First-principles data

compound	space group	system	theory	result
MnNiPtCu	F-43m	-	r²SCAN+SOC	μ_orb of Mn (spins ∥ a) 0.015 μB; μ_orb of Ni (spins ∥ a) 0.024 μB; μ_orb of Pt (spins ∥ a) 0.027 μB; μ_orb of Cu (spins ∥ a) 0.006 μB
NaNbO₆Sr₃	R-3c, no. 167	-	r²SCAN shifted to the HSE06 gap	zero-frequency electronic refractive index 1.93; high-frequency relative permittivity 3.71; refractive index at a wavelength of 589 nm 1.97; static electronic birefringence 0.011; optical anisotropy Δn (589 nm) 0.011; Abbe number (ν_d) 31
AlCoHfNi	F-43m, no. 216	-	r2SCAN	reflectance at 450 nm 36 %; reflectance at 550 nm 55 %; reflectance at 633 nm 56 %; reflectance at 650 nm 56 %
Bi₂GeS₄	R-3m, no. 166	free holes	HSE06+SOC	Seebeck coefficient α for a doping density of 1e+18/cm³ at 300 K 568 μV K⁻¹; Seebeck coefficient α for a doping density of 1e+19/cm³ at 300 K 372 μV K⁻¹; Seebeck coefficient α for a doping density of 1e+20/cm³ at 300 K 193 μV K⁻¹; Seebeck coefficient α for a doping density of 1e+21/cm³ at 300 K 88 μV K⁻¹
Cu₆FeO₈	Fm-3m, no. 225	-	r²SCAN+U	3d-projected electron count per Cu site in the occupied bands 9.2; band center ε_3d − E_F of occupied Cu states -4.27 eV; 3d-projected electron count per Fe site in the occupied bands 5.6; band center ε_3d − E_F of occupied Fe states -6.52 eV; 2p-projected electron count per O site in the occupied bands 5.1; band center ε_2p − E_F of occupied O states -3.95 eV
Sc3Mg2Al	P4/mmm	-	r2SCAN	ε″ (interband, 3 eV) 8.4; ε″ (interband, 5 eV) 8.4
SSeTe₂Ti₂	Pm, no. 6	-	optB88-vdW	cell volume per atom 24.8 Å^3/atom
Ge₃Ir₄La₂Ni	P-4m2, no. 115	-	r2SCAN	plasma energy 2.43 eV; RMS Fermi velocity 2.86 ×10⁵ m/s; product of electrical resistivity ρ and carrier mean free path λ 26.0 ×10⁻¹⁶ Ω m²; minimum plasma frequency 0.95 eV; maximum Drude plasma frequency 2.90 eV; ρ_0λ along the best axis 18.5 ×10⁻¹⁶ Ω m²